Simulation summary

| Crystal | Space group | Theory | Direct absorption coefficient at 589 nm [per μm] | Limiting efficiency of a 0.5-micrometre-thick solar cell based on the direct absorption spectrum [%] |
|---|---|---|---|---|
| Rb3TaTe4 | I-43m | r2SCAN+rVV10 shifted to the HSE06 gap | 4.2 | 22.2 |
| cubic CuCo4FeSe8 | F-43m | r2SCAN shifted to the HSE06 gap | 51 | 18.8 |